PBEsol+DMFT run on intermetallic RhNi4 (space group #87) finished: electronic specific heat coefficient = 52.30 mJ/(mol K²)